Formula & Symmetry & Theory & Hull distance [meV/atom] & Atomisation energy per atom [eV per atom] & Density of states at the Fermi energy [per eV per atom] & Bare Sommerfeld coefficient [mJ/(mol K²)] & D$_{calc}$ [g/cm^3] & ΔH$_f$ (incl. SOC) [eV per atom] \\
\hline
Sr2PdPtN & P4/mmm & r2SCAN & 84 & 4.31 & 0.27 & 3.20 & 7.45 & -0.667 \\